Simulation summary

With r²SCAN+U, we obtain for Ca2AlVO5 in Cm (remark: without LO-TO splitting) a top zone-centre optical mode of 806 cm^-1.
Calculations on Al3PBi2 in P4/mmm with PET-MAD-S 1.6 (machine-learned potential) (remark: without LO-TO splitting) yield a top zone-centre optical mode of 315 cm^-1.
Calculations on ordered In0.5Ga0.5Sb in R3m with r²SCAN (remark: without LO-TO splitting) yield a top zone-centre optical mode of 214 cm^-1.
Calculations on SrB2S4 in I4/m with PBEsol (remark: without LO-TO splitting) yield a top zone-centre optical mode of 780 cm^-1.
With HSE06, we obtain for Zn2C in P63/mmc (on the lattice of Al2C) (remark: without LO-TO splitting) a top zone-centre optical mode of 546 cm^-1.
With HSE06, we obtain for ordered Zn0.4Cd0.6S0.2Se0.8 in Imm2 (-0.75% biaxial strain in the (001) plane) (remark: without LO-TO splitting) a top zone-centre optical mode of 286 cm^-1.
With r²SCAN, we obtain for TmY7Ac8O24 in P-1 (remark: without LO-TO splitting) a top zone-centre optical mode of 615 cm^-1.
Calculations on TiNb5B3 in R3 with PET-OMat-S (machine-learned potential) (remark: without LO-TO splitting) yield a top zone-centre optical mode of 618 cm^-1.